First-principles data

HoMn6Sn6 [P6/mmm] by r²SCAN → lattice vibrational free energy at 50 K 25 meV per atom, lattice vibrational free energy at 100 K 20 meV per atom, lattice vibrational free energy at 200 K -3 meV per atom, lattice vibrational free energy at 298 K -37 meV per atom, lattice vibrational free energy at 600 K -185 meV per atom, lattice vibrational free energy at 1000 K -441 meV per atom
tetragonal Ca$_{3}$Mn$_{2}$Ge$_{3}$O$_{12}$ garnet by r²SCAN+U → lattice vibrational free energy at 50 K 70 meV per atom, lattice vibrational free energy at 100 K 69 meV per atom, lattice vibrational free energy at 200 K 61 meV per atom, lattice vibrational free energy at 298 K 47 meV per atom, lattice vibrational free energy at 600 K -34 meV per atom, lattice vibrational free energy at 1000 K -195 meV per atom
rhombohedral Ni$_{2}$ScSbO$_{6}$ [#146] by r²SCAN+U → lattice vibrational free energy at 50 K 69 meV per atom, lattice vibrational free energy at 100 K 68 meV per atom, lattice vibrational free energy at 200 K 61 meV per atom, lattice vibrational free energy at 298 K 48 meV per atom, lattice vibrational free energy at 600 K -31 meV per atom, lattice vibrational free energy at 1000 K -190 meV per atom
orthorhombic NaO$_{3}$ [#44] by r²SCAN → lattice vibrational free energy at 50 K 64 meV per atom, lattice vibrational free energy at 100 K 61 meV per atom, lattice vibrational free energy at 200 K 47 meV per atom, lattice vibrational free energy at 298 K 25 meV per atom, lattice vibrational free energy at 600 K -81 meV per atom, lattice vibrational free energy at 1000 K -276 meV per atom
6R-TaSe$_{2}$ [#160] by r²SCAN+rVV10 → lattice vibrational free energy at 50 K 29 meV per atom, lattice vibrational free energy at 100 K 25 meV per atom, lattice vibrational free energy at 200 K 5 meV per atom, lattice vibrational free energy at 298 K -26 meV per atom, lattice vibrational free energy at 600 K -164 meV per atom, lattice vibrational free energy at 1000 K -406 meV per atom
tetragonal Sc$_{2}$WO$_{6}$ [#136] by r²SCAN → lattice vibrational free energy at 50 K 70 meV per atom, lattice vibrational free energy at 100 K 69 meV per atom, lattice vibrational free energy at 200 K 61 meV per atom, lattice vibrational free energy at 298 K 47 meV per atom, lattice vibrational free energy at 600 K -34 meV per atom, lattice vibrational free energy at 1000 K -195 meV per atom
Cs3(HSeO4)(SeO4) [P21/m] by r²SCAN → lattice vibrational free energy at 50 K 74 meV per atom, lattice vibrational free energy at 100 K 70 meV per atom, lattice vibrational free energy at 200 K 51 meV per atom, lattice vibrational free energy at 298 K 25 meV per atom, lattice vibrational free energy at 600 K -91 meV per atom, lattice vibrational free energy at 1000 K -297 meV per atom
triclinic BaAg$_{2}$SnSe$_{3}$S [#1] by r²SCAN+rVV10 → lattice vibrational free energy at 50 K 21 meV per atom, lattice vibrational free energy at 100 K 13 meV per atom, lattice vibrational free energy at 200 K -16 meV per atom, lattice vibrational free energy at 298 K -56 meV per atom, lattice vibrational free energy at 600 K -224 meV per atom, lattice vibrational free energy at 1000 K -505 meV per atom